First-principles data

[r2SCAN] BiPtSb (space group P213): volume of the conventional unit cell = 292.4 Å³, number of formula units Z = 4
[PBEsol] Zn2HgTeSe2 (space group Imm2): volume of the conventional unit cell = 313.6 Å³, number of formula units Z = 2
[PBEsol] InTi2N (space group P63/mmc): volume of the conventional unit cell (Z = 2) = 112.0 Å³
[r2SCAN+U+rVV10] CdNiCl4 (space group C2/m): volume of the conventional unit cell (12 atoms) = 266.8 Å³
[r2SCAN] Ti4BaO9 (space group Pmmn): volume of the conventional unit cell (28 atoms) = 348.6 Å³
[r2SCAN] GaAlSc4N6 (space group C2/m): volume of the conventional unit cell = 254.4 Å³, number of atoms in the cell = 24
[r2SCAN] Au2SrBaP2 (space group I-4m2): volume of the conventional unit cell = 294.1 Å³, number of formula units Z = 2, volume per atom = 24.51 Å³
[PET-OMAD-S (machine-learned potential)] PbTi2SnO6 (space group P4mm): volume of the conventional unit cell = 128.1 Å³, number of formula units Z = 1
[PBEsol] AuNiPd2 (space group R-3m): volume of the conventional unit cell (hexagonal axes, 12 atoms) = 171.9 Å³
[r2SCAN] rock-salt AgCl (space group Fm-3m): volume of the conventional unit cell (Z = 4) = 170.5 Å³, volume per atom = 21.31 Å³
[r2SCAN] Nb2HfSb (space group Cmcm): volume of the conventional unit cell = 320.9 Å³, number of atoms in the cell = 16
[r2SCAN+U] FeTiB2O6 (space group R-3): volume of the conventional unit cell (hexagonal axes, 30 atoms) = 280.2 Å³
[SevenNet-l3i5+D3(BJ) (machine-learned potential)] TlCs4Cl5 (space group I4): volume of the conventional unit cell = 802.0 Å³, number of atoms in the cell = 20
[r2SCAN] Sn4PbSe5 (space group C2/m): volume of the conventional unit cell (20 atoms) = 553.9 Å³
[PET-MAD-S 1.6 (machine-learned potential)] Ga4In3BSb8 (space group P3m1): volume of the conventional unit cell (16 atoms) = 476.1 Å³
[r2SCAN] Au4Ag4Cu (space group I4/mmm): volume of the conventional unit cell = 302.0 Å³, number of atoms in the cell = 18
[PET-OMAD-S (machine-learned potential)] Al3In2As5 (space group R3m): volume of the conventional unit cell (hexagonal axes) = 748.4 Å³, number of formula units Z = 3, volume per atom = 24.95 Å³
[r2SCAN] Ag2Mg5Ca (space group Immm): volume of the conventional unit cell (Z = 2) = 373.6 Å³
[Stillinger-Weber (force field)] Cd4Se3Te (space group P3m1): volume of the conventional unit cell = 233.3 Å³, number of formula units Z = 1
[HSE06] SnHfCd2O6 (space group R3): volume of the conventional unit cell (hexagonal axes, 30 atoms) = 376.5 Å³
[r2SCAN+U] Ta3TiO6 (space group R-3): volume of the conventional unit cell (hexagonal axes) = 781.8 Å³, number of formula units Z = 6
[HSE06] W3Mg4TeO16 (space group P2): volume of the conventional unit cell (24 atoms) = 262.8 Å³
[PBE] NbNa3Se4 (space group I-43m): volume of the conventional unit cell (Z = 2) = 424.2 Å³
[HSEsol] AgZnInTe3 (space group Cm): volume of the conventional unit cell = 373.4 Å³, number of atoms in the cell = 12
[r2SCAN] Heusler SnNi2U: volume of the conventional unit cell = 272.8 Å³, number of atoms in the cell = 16
[r2SCAN] Ru2Ca (space group Fd-3m): volume of the conventional unit cell = 429.6 Å³, number of atoms in the cell = 24, volume per atom = 17.90 Å³
[PBEsol] TaZrN2 (space group P-3m1): volume of the conventional unit cell = 45.54 Å³, number of atoms in the cell = 4, volume per atom = 11.38 Å³
[r2SCAN] BaSiO3 (space group P212121): volume of the conventional unit cell = 321.6 Å³, number of atoms in the cell = 20
[r2SCAN+rVV10] Ba2TeF2 (space group P4/mmm): volume of the conventional unit cell (10 atoms) = 266.1 Å³
[r2SCAN] Pd2Mn (space group Immm): volume of the conventional unit cell (Z = 2) = 89.22 Å³
[rVV10] K2Si4O9 (space group P63/m): volume of the conventional unit cell = 369.3 Å³, number of formula units Z = 2, volume per atom = 12.31 Å³
[PBEsol] Ca2NaNSe (space group P4/mmm) (remark: doubtful: it relaxed to a cell whose proportions differ from the given one's by over 8%): volume of the conventional unit cell (Z = 1) = 101.3 Å³, volume per atom = 20.25 Å³